Simulation summary

* B2 VRu: LDA volume of the conventional unit cell (Z = 1) 25.90 Å³
* Mn4 Se1 Te3 in R-3m, No. 166: MACE-MPA-0 (machine-learned potential) unit cell volume (hexagonal axes) 556.5 Å³, number of formula units Z 3
* cubic BaTiO3 in Pm-3m: GGA-PBEsol cell volume V (Z = 1) 63.25 Å³
* Li2 O5 Si2 in I4_1/a, No. 88: MACE-MPA-0 (machine-learned potential) cell volume (Z = 8) 1109 Å³, volume per atom 15.41 Å³
* S1 Sc2 Se2 in C2/m, No. 12: r²SCAN unit-cell volume (20 atoms) 463.2 Å³
* Pb5 S5 Te1 Zn1 in Cm, No. 8: HSE unit cell volume (24 atoms) 674.5 Å³, volume per atom 28.10 Å³
* Mg3 Sb2 in Pn-3m, No. 224: GGA-PBEsol unit-cell volume 288.8 Å³, number of formula units Z 2
* Ni1 O24 P6 W3 in P1, No. 1: r²SCAN+U volume of the conventional unit cell (Z = 1) 462.7 Å³
* Na2UTiSe4 in P2/m: r²SCAN unit-cell volume (Z = 1) 193.5 Å³
* Fe2 Mn1 O6 Tc1 in R3, No. 146: r²SCAN+U unit-cell volume (hexagonal axes) 319.2 Å³, number of atoms in the cell 30, volume per atom 10.64 Å³
* B4 O7 Sr1 in Pmn2_1, No. 31: GGA-PBEsol cell volume (Z = 2) 200.4 Å³
* Cu2GeTe2S in Cc: r²SCAN+rVV10 unit cell volume (Z = 4) 560.2 Å³
* Al3 Cs1 Ir4 Si1 in P4/nmm, No. 129: r²SCAN+rVV10 volume of the conventional unit cell (Z = 4) 634.3 Å³
* F1 O2 Rb1 Se1 in P2_1/m, No. 11: HSE unit cell volume (Z = 2) 213.4 Å³
* Bi3 In1 Te6 in Pm, No. 6: r²SCAN+rVV10 unit cell volume (Z = 4) 1411 Å³
* Al2 Au2 S3 Te1 in C2, No. 5: HSE (remark: doubtful: two programs disagree under PBEsol) volume of the unit cell 375.7 Å³, number of formula units Z 2